Calculated properties

Na3VSe4 [I-43m] by r²SCAN => largest principal effective mass of holes 0.747 m_e, vertical energy spacing from the valence band edge to the next band below 0.00 eV, conduction-band complexity factor 1.9
WHfN [P3m1, trigonal], lattice parameters set to HfWC values by PBEsol => basal-plane resistivity scaling figure of merit (ρ0λ) 12.39 10⁻¹⁶ Ω m², ρ0λ along c 10.62 10⁻¹⁶ Ω m²
BiLuF6 [P-6m2, hexagonal] by HSE06 => theoretical minimum vertical gap between the valence and conduction bands 7.19 eV
NiGd2Si2 [Amm2, orthorhombic] by r²SCAN => theoretical Eg 0.0 eV
ordered Sb2Se0.5S0.5Te2 [Pm, monoclinic] by PBE => CBM effective mass 0.16 m_e
ScCuSb2 [P4/nmm] by r²SCAN+rVV10 => net magnetization 0.0 μ_B/atom
CaZrMoO6 [P21212] by PBE => average volume per atom 13 Å^3/atom
BeC3N2 [P21, monoclinic] by r²SCAN => average volume per atom 8 Å^3/atom